First-principles data

tetragonal GeMn6N2Zn (P4/mmm) was studied in DFT-LDA, where its net magnetic moment μ equals 0.5 Bohr magnetons per atom.